DFT results

Formula	Space group	Theory	States at the Fermi level [per eV per atom]
Zn5Pd6	Immm	r²SCAN	0.20
Fe2SrPN	Cmcm	r²SCAN	0.13
Al3InLa2	Fmmm	r²SCAN	0.50
Pd4Mg7Ca3	C2/m	r²SCAN	0.43
ZnZr2Y	P4mm	r²SCAN	0.84
GaPtSr	Pnma	r²SCAN	0.77
TiFeSr2O6	Fm-3m	r²SCAN+U	0.13
AuRa4	Pm-3m	r²SCAN	0.47
PtIrY2C	P4/mmm	r²SCAN	0.37
NbPd12Au3	P4/mmm	r²SCAN	0.80
Hf3Ge	P42/n	r²SCAN	0.76
InTa4	C2/m	r²SCAN	0.88
Ir4ZrY3	P4/mmm	r²SCAN	0.41
AlCu4Mn	Cmmm	r²SCAN	0.26
Sn3Nb12Te	Pmmm	r²SCAN	1.05
IrFe2Si	F-43m	r²SCAN	0.41
ZrTiNi2	Amm2	r²SCAN	0.55
Ir6Zr5Sc	C2/m	r²SCAN	0.62
FeCa2Si2	C2/m	r²SCAN	0.24
ZrPTe	Immm	r²SCAN	0.076
Ga3Ir2NiZr3	P-62m	r²SCAN	0.37
Zn2Ce	Imma	r²SCAN	1.04
VEu2O4	C2/m	r²SCAN+U	1.09
IrCa2Si3	Fmmm	r²SCAN	0.47